Crystal & Symmetry & Case & Theory & Remark & ΔE_sub [eV] \\
\hline
chalcopyrite cadmium germanium phosphide & No. 122 & point defect S_{P}, 1 out of 16 & PBEsol & - & 0.15 \\
monoclinic MgTe3Zn2 & No. 9 & point defect Br_{Te} (site 3 of 3), 1 out of 18 & PBEsol & - & 0.82 \\
cubic Ba2InO6Os & No. 225 & point defect La_{Ba}, 1 out of 8 & r2SCAN & not the ground state; doubtful: two programs disagree under PBEsol & -0.76 \\
rhombohedral calcium hexafluoroplatinate (CaPtF6) & No. 148 & point defect Lu_{Ca}, 1 out of 4 & r2SCAN+D3(BJ)-ATM & - & -0.78 \\
tetragonal Pt9ScSn2 & No. 123 & point defect In_{Sn}, 1 out of 4 & HSE06 & doubtful: it includes the strain energy of another functional's geometry & -0.04 \\
orthorhombic AlAs3In3P & No. 25 & point defect Hg_{Al}, 1 out of 4 & PBEsol & - & 1.62 \\
tetragonal AuO & No. 88 & point defect S_{O}, 1 out of 16 & SevenNet-0+D3(BJ) (machine-learned potential) & - & 0.18 \\
orthorhombic distrontium cuprate (Sr2CuO3) & No. 71 & point defect Mg_{Cu}, 1 out of 5 & HSE06 & doubtful: it includes the strain energy of another functional's geometry & -2.92 \\
rhombohedral Ga6InP7 & No. 160 & point defect Al_{Ga} (site 1 of 6), 1 out of 18 & r2SCAN & - & -0.46 \\
trigonal In3La3RhSi2 & No. 157 & point defect Al_{In}, 1 out of 9 & HSE06 & doubtful: it includes the strain energy of another functional's geometry & -0.06 \\
rhombohedral nickel carbide & - & point defect Br_{C}, 1 out of 8 & r2SCAN & - & 3.84 \\
rhombohedral AgNi2Sn4 & No. 166 & point defect Cu_{Ni}, 1 out of 8 & PET-OMat-S (machine-learned potential) & - & 0.61 \\